Calculations on MnCu<sub>4</sub>Si<sub>2</sub>S<sub>7</sub> [C2] (at 300 K) with r²SCAN yield an a-axis phonon thermal conductivity κ<sub>ph</sub> of 4.8 W/m·K, a lattice thermal conductivity along the b axis of 4.2 W/m·K and a lattice part of the thermal conductivity along c of 4.4 W/m·K.

With r²SCAN+rVV10, we obtain for Tl<sub>5</sub>AtCl<sub>4</sub> [C2/m] an effective mass of electrons at an angle of 8° to [101] of 0.31 m_0, an electron effective mass along the b axis of 0.34 m_0 and an effective mass of electrons at an angle of 9° to [10−1] of 0.35 m_0.

With GGA-PBEsol, we obtain for TiRhCu intermetallic [C2/c] (+4.5% biaxial strain in the (010) plane, other dimensions held) a lowest zone-center optical phonon frequency (negative if imaginary) of 36.76 1/cm.

With r²SCAN+DMFT at 600 K with a fixed double counting, we obtain for Ta<sub>3</sub>Mn<sub>2</sub>GaN (tantalum manganese gallium nitride) [Fd-3m] (double counting: fixed, bands: r2scan, kelvin: 600) a relative DMFT spectral weight of the magnetic ions at the poorer gap edge (taken as 0 for no gap or a gap set by a wide band) of 0.00 %.

Calculations on TiVO<sub>4</sub> (titanium vanadium oxide) [C2/m] with r²SCAN yield an E<sub>form</sub> of -2.94 eV/atom.

Calculations on Ge<sub>2</sub>ZnO<sub>3</sub> [P2<sub>1</sub>/m] with rev-vdW-DF2 yield an E<sub>form</sub> of -1.21 eV/atom.

With r²SCAN, we obtain for ScHf<sub>2</sub>Sn intermetallic [Cmcm] a volume-normalized absorption cross section of a small nanosphere in water (400–700 nm) of 16 μm²/μm³ and a volume-normalized absorption cross section of a small nanosphere in water (700–1350 nm) of 4.5 μm²/μm³.

With r²SCAN, we obtain for YPd<sub>4</sub>Ge (yttrium palladium germanide) [Pmma] an E<sub>form</sub> of -0.69 eV/atom.

With r²SCAN, we obtain for Ni<sub>4</sub>ZnSb (nickel zinc antimonide) [C2/m] a mean atomic volume of 12.4 Å^3/atom.

Calculations on Ti<sub>2</sub>Ta<sub>3</sub>W intermetallic [P-1] with r²SCAN yield an average net Bader charge per Ti atom of 1.08 e, an average net Bader charge per Ta atom of -0.25 e and an average net Bader charge per W atom of -1.41 e.

Calculations on V<sub>6</sub>FeGa intermetallic [Pm-3] with r²SCAN yield an electric field gradient V<sub>zz</sub> at V of 3.61 ×10²¹ V/m², a vanadium electric field gradient (EFG) asymmetry parameter of 0.91, a magnitude of the V quadrupole coupling constant of 4.54 MHz, a frequency of the uppermost V NQR line of 0.886 MHz, an electric field gradient V<sub>zz</sub> at Fe of 0.00 ×10²¹ V/m² and an electric field gradient V<sub>zz</sub> at Ga of 0.00 ×10²¹ V/m².

Calculations on O-site N (N<sub>O</sub>) in K<sub>2</sub>Zn(H<sub>2</sub>P<sub>2</sub>O<sub>7</sub>)<sub>2</sub>·2H<sub>2</sub>O [P-1] (site 2i at 0.24 0.49 0.83) with r²SCAN with HSE06 band edges yield an unpaired electron number in the q = +2 state of 1, an unpaired electron number in the q = +1 state of 0.00, an unpaired electron number in the q = 0 state of 1 and an unpaired electron number in the q = -1 state of 0.00.

Calculations on MgCdSi2As4 [I-4] (-2.4% uniaxial strain along [110]) with r²SCAN yield a low-frequency dielectric constant of 12.0.

With HSE, we obtain for O-site N next to Zn-site Al (N<sub>O</sub>–Al<sub>Zn</sub>) in InGaZnO<sub>4</sub> (indium gallium zinc oxide) [P2/m] (an ordered alloy) (remark: Al_Zn–N_O(+5) has rearranged away from the named sites; Al_Zn–N_O(+5) may not be converged; the host may rearrange around Al_Zn–N_O(+5)) a trap level E<sub>t</sub> − E<sub>v</sub> (+1/+5) of 0.57 eV and a trap depth E<sub>c</sub> − E<sub>t</sub> (+1/+5) of 2.42 eV.

Calculations on MgPdGa intermetallic [Pnma] with r²SCAN yield a R at λ = 450 nm of 45 %, a R at λ = 550 nm of 63 %, a R at λ = 633 nm of 69 % and a R at λ = 650 nm of 69 %.

With r²SCAN+rVV10, we obtain for AgSb4Te7 [P-3m1] a B<sub>0</sub> of 33 GPa.

Calculations on Ti<sub>2</sub>NiGa<sub>3</sub> intermetallic [Pmm2] with r²SCAN yield a nearest-neighbour Ni–Ga distance of 2.33 angstrom, a distance between nearest gallium atoms of 2.46 angstrom, a nearest-neighbour Ti–Ga distance of 2.72 angstrom and a nearest-neighbour Ti–Ni distance of 2.76 angstrom.

Calculations on K3NdAc2Se6 [C2/m] with r²SCAN+rVV10 yield an electron band mass of 0.57 m_0.

With CCSD(T) embedded in RPA+, we obtain for interstitial Ni (Ni<sub>i</sub>) diffusion in ZnS (zinc sulfide) (zinc-blende, q=0) (remark: this method missed its lab check) a migration energy E<sub>m</sub> for 3D transport of 0.81 eV.

Calculations on Y<sub>2</sub>Pt<sub>4</sub>CuAl<sub>3</sub> intermetallic [P-4m2] with r²SCAN yield a B<sub>0</sub> of 141 GPa.

Calculations on Nb<sub>4</sub>SbS<sub>8</sub> [P6<sub>3</sub>/mmc] with r²SCAN yield an interband part of Im ε(ω) at a photon energy of 3 eV of 11 and an interband part of Im ε(ω) at a photon energy of 5 eV of 11.

With r²SCAN, we obtain for NaC<sub>2</sub>O<sub>3</sub>N<sub>2</sub>H<sub>3</sub> [P2<sub>1</sub>/m] a maximum polar-mode LO frequency ω<sub>LO</sub> of 3260 1/cm.

With HSE, we obtain for YHfN<sub>2</sub> (yttrium hafnium nitride) [R-3m] a Debye characteristic temperature from elastic data of 590.4 K.

Calculations on RbMgCrF<sub>6</sub> (rubidium magnesium chromium fluoride) [Imma] with r²SCAN+U yield an E<sub>hull</sub> of 0.0 meV/atom and a mass density of 3.44 g/cm³.